## CaCuPtSi2 (I-4m2), +1.2% biaxial strain in the (001) plane
r²SCAN results
lowest optical phonon at the zone centre (negative if imaginary): 84.22 cm⁻¹